formula & symmetry & functional & remark & result \\
\hline
MnSe & Fm-3m & PBEsol & not the ground state & volume of the unit cell 143.4 Å³; number of atoms in the cell 8 \\
Pd2ScY & Fm-3m & PBEsol & - & cell volume 306.2 Å³; number of formula units Z 4 \\
Cr23C6 & Fm-3m & PBEsol & - & unit-cell volume (Z = 4) 1136 Å³ \\
LaCN2Cl & P21/m & MACE-MPA-0 (machine-learned potential) & - & volume of the unit cell (10 atoms) 159.9 Å³ \\
Sc2O2Se & I4/mmm & RPBE & - & volume of the unit cell 155.4 Å³; number of atoms in the cell 10 \\
TlNiB2O6 & R-3 & r²SCAN+U & - & volume of the unit cell (hexagonal axes) 297.6 Å³; number of formula units Z 3 \\
Ag3Cs3As2 & R-3m & r²SCAN+rVV10 & - & unit cell volume (hexagonal axes, Z = 3) 771.6 Å³ \\
ferberite (FeWO4) & P2/c & MACE-MPA-0 (machine-learned potential) & - & cell volume V (12 atoms) 144.6 Å³ \\
Cu2SeO6 & C2/m & r²SCAN+rVV10 & - & volume of the unit cell (36 atoms) 440.6 Å³ \\
CaRuPtSi2 & I-4m2 & TM & - & volume of the unit cell (10 atoms) 165.9 Å³ \\
Al9Ca5 & R-3m & r²SCAN & - & cell volume V (hexagonal axes, Z = 3) 945.0 Å³ \\
Li3Ga2 & R-3m & r²SCAN & - & volume of the conventional unit cell (hexagonal axes) 223.9 Å³; number of formula units Z 3; volume per atom 14.93 Å³ \\